When SrBi2O4 (C2/m) is measured, the heat capacity is 155.6 J/(mol K) (298.15 K).
Q: What does DFT (r2SCAN) give for SrBi2O4 (strontium bismuth oxide) [I41]?
A: The C_v(50 K) is 49.7 J/(mol K), the C_v(100 K) is 88.2 J/(mol K), the C_v(200 K) is 131.6 J/(mol K), the C_v(298 K) is 151.2 J/(mol K), the C_v(600 K) is 168.0 J/(mol K) and the C_v(1000 K) is 172.2 J/(mol K).

Q: What does r²SCAN+U give for Mg6NiO8 (magnesium nickel oxide) [Fm-3m]?
A: The S_vib at 50 K is 3 J/(mol K), the S_vib at 100 K is 21 J/(mol K), the S_vib at 200 K is 104 J/(mol K), the S_vib at 298 K is 195 J/(mol K), the S_vib at 600 K is 412 J/(mol K) and the S_vib at 1000 K is 592 J/(mol K).

Task: estimate the DFT (r2SCAN) result for Pu2ClF6 [Immm].
Answer: energy above the convex hull 6 meV per atom, E_coh 5.22 eV atom⁻¹, total DOS at the Fermi energy 0.74 per eV per atom, band value of the electronic specific heat coefficient 15.66 mJ/(mol K²), ρ 7.70 g/cc and heat of formation with spin-orbit effects included -3.767 eV atom⁻¹

Task: estimate the DFT (r2SCAN) result for Cr2RhIr intermetallic [I4/mmm].
Answer: E_coh 5.08 eV atom⁻¹, total DOS at the Fermi energy 1.13 per eV per atom, band value of the electronic specific heat coefficient 10.64 mJ/(mol K²), ρ 12.18 g/cc and heat of formation with spin-orbit effects included -0.197 eV atom⁻¹